When GaSe:Zn ([Zn] = 10^18.5 cm⁻³, growth temperature 900 °C, anion share 0.7) is calculated with r2SCAN, the log10 of the hole concentration in cm⁻³ is 17.67, the acceptor energy level is 0.149 eV, the log₁₀ of the solubility C_sol in cm⁻³ is 18.84 and the supersaturation (μ − μ_sat) is -0.133 eV. When VCl2 (P-31c) is calculated with r2SCAN+rVV10, the V/N is 20.7 Å³ per atom. We ran GGA-PBE on Ga₄AlP₅ (Cm) (-1% isotropic strain within the (001) plane) and found that its maximum first-shell bond length around gallium is 2.382 angstrom and its lattice strain Δd/d0 of the (001) planes is 0.704 %. We ran r2SCAN, with a core hole on ScNi₄Ga (F-43m) (element: Ni) and found that its mean Ni 2p3/2 core-level binding energy from core-hole calculations is 852.42 eV and its span of 2p3/2 XPS binding energies over all nickel sites is 0.00 eV. We ran r2SCAN+rVV10 on ZnZr₂N₂Cl₄ (R-3m) and found that its volumetric mass density is 4.14 g/cc, its E_compound − E_competing phases is 7 meV atom⁻¹ and its energy of cohesion is 5.09 eV atom⁻¹. When Y₂C (R-3m) (+4.5% isotropic strain within the (0001) plane) is calculated with GGA-PBE, the electronic DOS in a window of about ±0.2 eV centered on the Fermi energy is 1.050 states/eV per atom, the mean magnitude of the group velocity on the Fermi surface is 1.813 10⁵ m/s, the energy relative to the unstrained structure is 49.03 meV atom⁻¹ and the mean in-plane normal stress in the tension-positive convention is 7.075 GPa. When NiV3S6 (C2/c) is calculated with r2SCAN meta-GGA, the volumetric mass density is 4.02 g/cc, the E_compound − E_competing phases is 36 meV atom⁻¹, the energy of cohesion is 4.65 eV atom⁻¹ and the density of states at the Fermi energy is 0.47 per eV per atom. We ran GGA-PBE on tetragonal WB and found that its net magnetization is 0.00 μB per atom. When Mn3S4 (I41/amd) is calculated with r2SCAN meta-GGA, the V/N is 19.0 Å³ per atom. We ran r2SCAN meta-GGA on hexagonal K₂GeF₆ (P6₃mc) and found that its net magnetization is 0.00 μB per atom. When PtCu3 (Pm-3m) (+2.4% uniaxial strain along [001]) is calculated with r2SCAN meta-GGA, the basal-plane ρλ is 8.768 10⁻¹⁶ Ω m², the ρλ along the c-axis is 9.051 10⁻¹⁶ Ω m², the energy relative to the unstrained structure is 2.243 meV atom⁻¹ and the uniaxial stress σ (positive in tension) is 2.525 GPa. When CsGeIBr2 (Amm2) is calculated with r2SCAN+rVV10, the volumetric mass density is 4.39 g/cc.